compound	symmetry	case	theory	remark	result
rhombohedral Np$_3$PtK$_2$O$_{12}$	R$\bar{3}$m	-	r2SCAN meta-GGA	-	Np-site μ$_{spin}$ magnitude (incl. SOC) 0.92 Bohr magnetons; total spin mag. moment incl. SO coupling 0.95 μB per formula unit
benitoite-type BaSi$_4$O$_9$	-	(11$\bar{2}$3)-oriented surface	r2SCAN meta-GGA	perhaps lowered by a distortion	surface energy 1.43 J/m^2
tetragonal In$_2$AuCuSe$_4$	I$\bar{4}$2m	-	r2SCAN+rVV10	-	absorption cross section per particle volume (C$_{abs}$/V) for a small sphere immersed in water, 400 to 700 nm 8.8 μm²/μm³; absorption cross section per particle volume (C$_{abs}$/V) for a small sphere immersed in water, 700 to 1350 nm 3.6 μm²/μm³
monoclinic Y$_5$LaTe$_6$	C2/m	-	r2SCAN+rVV10	-	mean Bader atomic volume of lanthanum 24.2 Å3; mean Bader atomic volume of yttrium 17.4 Å3; mean Bader atomic volume of tellurium 40.8 Å3